Computed values

crystal	space group	method	remark	bulk over shear modulus	longitudinal sound speed [km/s]	transverse sound speed [km/s]	mean sound speed [km/s]	Debye temperature [K]	minimum lattice thermal conductivity [W/(m K)]
Sc3Cu2Al	P4/mmm	DFT-r2SCAN	metallic, and in good metals electrons carry most of the heat	1.91	5.84	3.24	3.61	412	1.0
yttrium oxyselenide (Y2O2Se)	P-3m1	DFT-r2SCAN	-	1.75	6.13	3.49	3.88	447	1.1
Ba2ZnUO6	Fm-3m	DFT-r2SCAN	-	2.43	5.01	2.58	2.89	351	0.94
Ba3Ag2Sn2	C2/m	DFT-r2SCAN	metallic, and in good metals electrons carry most of the heat	2.19	2.94	1.57	1.75	158	0.31
C2H10CeCl3O3	P-1	r²SCAN+rVV10	-	3.01	3.52	1.69	1.90	250	0.75
Hf6FeSe2	P-62m	DFT-r2SCAN	metallic, and in good metals electrons carry most of the heat	1.81	4.32	2.44	2.71	304	0.73
La3SnO3	C2/m	DFT-r2SCAN	metallic, and in good metals electrons carry most of the heat	2.39	4.56	2.36	2.64	279	0.65
Zr3MoMn8	P1	DFT-r2SCAN	metallic, and in good metals electrons carry most of the heat	1.16	5.20	3.29	3.62	428	1.0